monoclinic strontium aluminate / r2SCAN+rVV10 / volume of the conventional unit cell 378.8 Å³ / number of formula units Z 4
FeAu2RhO4 in R-3m / r2SCAN+U / volume of the conventional unit cell (hexagonal axes) 302.6 Å³ / number of atoms in the cell 24
Cs2MnP2 in Ibam / DFT (r2SCAN) / volume of the conventional unit cell 677.4 Å³ / number of atoms in the cell 20
V5GaC2 in Immm / r2SCAN+rVV10 / volume of the conventional unit cell 179.8 Å³ / number of atoms in the cell 16
Sr3Al2Ge2 in Immm / PET-OMat-S (machine-learned potential) / volume of the conventional unit cell (14 atoms) 402.2 Å³
Ti2SnN in P63/mmc / N12 / volume of the conventional unit cell 112.6 Å³ / number of atoms in the cell 8
MnCoGe in Pnma / DFT-PBEsol / volume of the conventional unit cell 148.1 Å³ / number of atoms in the cell 12
BaPt in Cmcm / DFT-PBE / volume of the conventional unit cell (Z = 4) 240.8 Å³ / volume per atom 30.10 Å³
Ba2InIrO6 in P-3m1 / DFT (r2SCAN) / volume of the conventional unit cell (Z = 3) 434.4 Å³
LaCoBC in P4/nmm / DFT-PBEsol / volume of the conventional unit cell (Z = 2) 105.8 Å³
LaPd2Si in Cmcm / DFT (r2SCAN) / volume of the conventional unit cell 321.4 Å³ / number of formula units Z 4
Mo2SiO5 in P6_3/mmc / DFT (r2SCAN) / volume of the conventional unit cell (16 atoms) 170.7 Å³ / volume per atom 10.67 Å³
V5W2 in R-3m / HISS / volume of the conventional unit cell (hexagonal axes, 21 atoms) 288.2 Å³ / volume per atom 13.72 Å³
CuAl6 in Fmmm / DFT (r2SCAN) / volume of the conventional unit cell (Z = 4) 423.3 Å³ / volume per atom 15.12 Å³
In2AlN3 in P3m1 / DFT (r2SCAN) / volume of the conventional unit cell 166.1 Å³ / number of atoms in the cell 12 / volume per atom 13.84 Å³
ZrVNbSb in I4/mmm / HISS / volume of the conventional unit cell 294.3 Å³ / number of formula units Z 4 / volume per atom 18.39 Å³